DFT results

compound	space group	system	functional	remark	result
orthorhombic Ni5Si	Cmmm, orthorhombic	ferromagnetic order	LAK	-	net spin moment 0.4 μ_B/atom
tetragonal Sn (101)/InSe (0001) [P-6m2] contact	-	-	r2SCAN+rVV10 with HSE06 band edges	this method failed a lab check: a barrier's change between two metals on one substrate	ΦBn -0.14 eV; ΦBp 1.24 eV
orthorhombic Co3B7O13Br	F222, orthorhombic	-	r2SCAN+U	has imaginary modes	frequency of the most unstable phonon mode -40 cm-1; maximum phonon frequency 1284 cm-1; highest zone-center longitudinal optical phonon frequency 1254 cm-1
tetragonal Sc3MgCu2	P4/mmm, tetragonal	-	r²SCAN	-	Sc–Cu nearest-neighbor distance 2.76 Å; Sc–Mg nearest-neighbor distance 3.23 Å